DFT results

| formula | symmetry | method | result |
|---|---|---|---|
| LaCu | No. 63 | DFT-r2SCAN | μ_La 0.05 μB |
| FeRh2B | No. 62 | DFT-r2SCAN | μ_Fe 3.27 μB; μ_Rh 0.51 μB; μ_B -0.05 μB |
| Li2VOF4 | No. 9 | r2SCAN+U | μ_V 0.74 μB; μ_O -0.10 μB |
| KTlTaBr6 | No. 163 | r2SCAN+rVV10 | μ_Ta 0.62 μB |
| NiGaAm3S7 | No. 173 | DFT-r2SCAN | μ_Am 5.90 μB |
| Na2YbWO4(PO4) | No. 73 | DFT-r2SCAN | μ_Yb 0.95 μB |
| Cs2CdU3S8 | No. 160 | r2SCAN+rVV10 | μ_U 1.92 μB |
| Na3CrH6 | No. 148 | DFT-r2SCAN | μ_Cr 2.10 μB |
| Mg2InUS6 | R3 | DFT-r2SCAN | μ_U 1.22 μB |
| Cs2NaCu2Cl6 | No. 12 | r2SCAN+U+rVV10 | μ_Cu 0.30 μB |
| Mn2MoO6 | No. 136 | r2SCAN+U | μ_Mn 3.20 μB; μ_Mo 0.62 μB |
| Ba2CaMg | Imm2 | DFT-r2SCAN | μ_Ca 0.07 μB; μ_Mg -0.04 μB |
| W2Fe3Si | No. 194 | DFT-r2SCAN | μ_W 0.09 μB; μ_Fe 2.45 μB; μ_Si -0.07 μB |
| RhPd2Pt2 | R-3m | DFT-r2SCAN | μ_Rh 1.18 μB; μ_Pd 0.34 μB; μ_Pt 0.43 μB |
| Pd7PtAu4 | No. 2 | DFT-r2SCAN | μ_Pt 0.28 μB |
| Pd12Pt3Cu | No. 123 | DFT-r2SCAN | μ_Cu 0.05 μB |